Computed values

Fe<sub>2</sub>V<sub>2</sub>O<sub>7</sub> (space group C2/m) by PBE → magnetic moment per formula unit 8.00 μB
Ir2In3 (space group I4/mmm) by r2SCAN → magnetic moment per formula unit 0.00 μB
Ho<sub>2</sub>CF<sub>2</sub> (space group P-3m1) by v2-sregTM (remark: other calculations of this phase find no net moment) → magnetic moment per formula unit 8.0 μB
Co<sub>9</sub>Ti<sub>3</sub>Si<sub>16</sub>B<sub>2</sub>O<sub>50</sub> (space group P1) by r2SCAN+U+rVV10 (remark: the magnetic order is undecided) → magnetic moment per formula unit 9.00 μB
Y<sub>3</sub>Pd<sub>12</sub>Bi (space group P4/mmm) by r2SCAN → magnetic moment per formula unit 0.00 μB
EuAgSeF (space group P4/nmm) by r2SCAN → magnetic moment per formula unit 6.99 μB
GaAlI<sub>4</sub> (space group Pnna) by r2SCAN → magnetic moment per formula unit 0.00 μB
WPt2 (space group Immm) by r2SCAN → magnetic moment per formula unit 0.00 μB